DFT results

Compound, Symmetry, Theory, Result
C12H16N2NiO8, "P-1, no. 2", r2SCAN+rVV10, N local moment 0.04 μB; Ni local moment 1.67 μB
NbMoNi14, P4/mmm, r2SCAN+SOC, spin magnetization μ₀M 0.26 T
C10H8Br4Cu2S8, "P2_1/c, no. 14", r2SCAN+rVV10, B/G 2.17; longitudinal sound velocity 3.05 km s⁻¹; transverse acoustic velocity 1.63 km s⁻¹; Debye sound velocity v_D 1.82 km s⁻¹; Debye temp. 217 K; minimum lattice thermal conductivity 0.56 W/(m·K)
Ba3CoSn2O9, "P-3m1, no. 164", r2SCAN+U, u_rms of O along c at 298 K 0.086 Å; rms thermal displacement of O atoms normal to the c axis at 298 K 0.088 Å